{"compound": "glassy Ge49Te40As11", "method": "r2SCAN+rVV10", "remark": "a learned potential made the glass", "ρ [g/cm³]": 5.367, "E [GPa]": 31.332, "average coordination number": 3.124, "average nearest-neighbor bond length [Å]": 2.623, "ΔE_form [eV atom⁻¹]": 0.083}
{"compound": "NiPd3Si4", "space_group": "P21/m", "method": "r²SCAN", "mass density [g/cm³]": 7.22, "E_hull (compound itself excluded from the hull) [meV per atom]": 37, "atomization energy per atom [eV atom⁻¹]": 4.93, "density of states at the Fermi level [per eV per atom]": 0.26}